Compound  Space group  Case  Functional  Remark  Result
CoMnS₄  P2₁/c  -  r2SCAN  -  Mn NQCC (absolute value) 39.3 MHz; highest zero-field quadrupole resonance frequency of the Mn nuclei 11.2 MHz
PmCrWO₆  P3̄1c  -  r²SCAN+U  -  electron effective mass mn* (density of states) 2.2 m0; effective conduction band density of states (300 K) 8e+19 cm⁻³; E(next same-spin CB) − E(lowest CB) 0.15 eV; energy separation to the opposite-spin conduction band minimum 0.10 eV; mh 5.9 m0; hole DOS effective mass 8.2 m0
Bi16FeSn15O56  C2/m  -  PBEsol  -  average volume per atom 13.6 Å^3/atom
VWCr₂  Fm3̄m  -  r2SCAN  -  V 3d PDOS per atom integrated over occupied states 3.8; centroid of the occupied V 3d PDOS (EF = 0) -1.66 eV; W 5d PDOS per atom integrated over occupied states 5.0; centroid of the occupied W 5d PDOS (EF = 0) -2.55 eV; Cr 3d PDOS per atom integrated over occupied states 5.2; centroid of the occupied Cr 3d PDOS (EF = 0) -1.77 eV
Ta₂Co₂Ir₃Rh  Fmmm  -  r2SCAN  -  average volume per atom 13.8 Å^3/atom
KAg₂IrF₈  P2/m  -  r2SCAN  -  calculated band gap including spin-orbit coupling 0.00 eV
Li₁₅(NH)₇(NH₂)  Pc  -  HSE06  -  calculated band gap Eg 3.91 eV
Cs₂TlUI₈  P1̄  -  r²SCAN+U  -  hull distance 91 meV/atom; theoretical density 4.55 g/cm³
Sc₂NiRu  P4/mmm  -  r2SCAN  -  stiffness matrix element C11 250 GPa; stiffness matrix element C12 81.8 GPa; stiffness matrix element C13 73.5 GPa; stiffness matrix element C33 237 GPa; stiffness matrix element C44 52.4 GPa; stiffness matrix element C66 57.3 GPa
ScZr₂Rh₄Zn  R3̄m  ε_biax = +1.5% in the (112̄0) plane  PBEsol  -  density of electronic states g(E) within roughly 0.2 eV on either side of the Fermi level 0.611 states/eV per atom; elastic strain energy 4.057 meV/atom; mean in-plane stress σ∥ (positive = tensile) 2.753 GPa
HfAl4C4  P-3m1  at 300 K  r2SCAN  -  median heat-carrier speed in the most thermally conductive direction 2.7 km/s; median phonon scattering time for heat-carrying modes in the direction of best heat conduction 9.5 ps
ScPt₂Si₃  C2/m  -  r2SCAN  -  CIE 1976 lightness 74; color coordinate a* -1; color parameter b* 0.00; C*ab 1
GeAs₂Se₄  R3̄m  -  HSE06+SOC  -  intrinsic Saa(600 K) -213 μV/K; intrinsic Saa(900 K) -140 μV/K; Seebeck coefficient Sc of the undoped material at 600 K 487 μV/K; Seebeck coefficient Sc of the undoped material at 900 K 278 μV/K
La2PdCu3Sn4  P-4m2  -  r2SCAN  -  unscreened Drude plasma energy 4.33 eV; minimum principal-axis bare plasma energy ħω_p,min 3.48 eV; ħω of the lowest plasmon 12.80 eV; quasi-static Q_LSPR (−ε1/ε2) at 633 nm 0.16; solar absorptance of an opaque sample 41 %; VLT (10 nm film) 28 %
CaHI  P4/nmm  conduction electrons  r²SCAN+SOC  -  Seebeck coefficient at 900 K and a carrier concentration of 1e+18 cm⁻³ -641 μV/K; Seebeck coefficient at 900 K and a carrier concentration of 1e+19 cm⁻³ -444 μV/K; Seebeck coefficient at 900 K and a carrier concentration of 1e+20 cm⁻³ -256 μV/K; Seebeck coefficient at 900 K and a carrier concentration of 1e+21 cm⁻³ -121 μV/K
chalcopyrite BeSnP₂(116) surface  -  -  r2SCAN  -  specific surface energy 1.07 J/m2
BaCd2S3  Immm  on the lattice of BaSr2S3  HSEsol  -  lowest zone-center optical phonon frequency (negative if imaginary) -164.6 cm^-1
Sr₄Fe₃InO₁₂  Im3̄m  -  r²SCAN+U  -  CIE 1976 lightness 53; color coordinate a* 5; color parameter b* -24; C*ab 24
Hf₄Pd₄TlInSb₂  I4̄  -  PET-OMat-S+D3(BJ) (machine-learned potential)  -  lowest zone-center optical phonon frequency (negative if imaginary) 85.39 cm^-1
Sr₂Cu₃O₅  Cmmm  interchange of one Cu atom and one Sr atom, charge: 0  r2SCAN  ends as another defect, in which an exchanged atom lies far from the site that it was given  site-exchange energy for two neighboring atoms 2.48 eV
MoCuAl₂  P4/mmm  -  MS2  -  net spin moment 0.14 Bohr magnetons per atom
Ti₃Pd₂Al₂  R3̄m  -  r2SCAN  -  mean interband ε″ (800–2500 nm) 38
MgTiIrIn  F-43m  -  r2SCAN  -  bulk modulus B0 147 GPa
In₃GaS₄  Cm  ε_biax = +1% in the (100) plane  r²SCAN+D3(BJ)  -  average volume per atom 25.5 Å^3/atom
amorphous As42Ge23Te35  -  -  r²SCAN+rVV10  a learned potential made the glass; its conductivities tend to be high  Cahill–Pohl κ_min at room temperature 0.30 W/m·K; Cahill minimum lattice thermal conductivity κ_min at high temperature 0.31 W/m·K; vL 2.53 km/s; shear sound velocity 1.39 km/s
Ba₂SrSb₂  P2₁/c  -  r²SCAN+rVV10  -  calculated minimum direct band gap 1.57 eV; calculated band gap including spin-orbit coupling 1.46 eV
AcUHfS₆  P3̄1c  -  r²SCAN+rVV10  -  unsigned on-site spin magnetic moment (U, w/ SOC) 1.08 μ_B
Au (111)/MgF₂ (101)  -  -  r²SCAN+rVV10  -  vertical distance across the interface 2.63 Å
chalcopyrite ZnSiAs₂  -  free holes  r²SCAN+SOC  -  maximum power factor divided by relaxation time at room temperature with a Seebeck coefficient magnitude of at least 100 μV/K 8.1 ×10¹⁰ W/(m K² s); maximum power factor divided by relaxation time at 600 K with a Seebeck coefficient magnitude of at least 100 μV/K 33 ×10¹⁰ W/(m K² s)
Mg₂PtO₄  Imma  -  r2SCAN  -  stiffness matrix element C11 237 GPa; stiffness matrix element C12 86.1 GPa; stiffness matrix element C13 117 GPa; stiffness matrix element C22 321 GPa; stiffness matrix element C23 130 GPa; stiffness matrix element C33 196 GPa
Hg₂GeSiP₄  I4̄  -  HSE06  -  calculated minimum direct band gap 1.43 eV; theoretical density 5.98 g/cm³; energy relative to competing phases 0 meV/atom
monolayer WSe2 on Td-MoTe2  -  -  r²SCAN+rVV10 with HSE06 band edges  this method failed a lab check: a barrier's change between two contacts, against spectra  Schottky barrier to the conduction band 1.19 eV; Schottky barrier to the valence band 0.557 eV